Simulation summary

compound, symmetry, system, theory, result
cesium selenide, Pnma, T = 300 K, r²SCAN+rVV10, frequency at which the normalised accumulated lattice thermal conductivity for 100 nm crystallites reaches 50% 25 1/cm; frequency at which the normalised accumulated lattice thermal conductivity for 100 nm crystallites reaches 90% 72 1/cm
BaCaPt4Bi2Sb2, P21/m, 2/2 SL, PET-MAD-S 1.6 (machine-learned potential), atomic volume 25 A^3/atom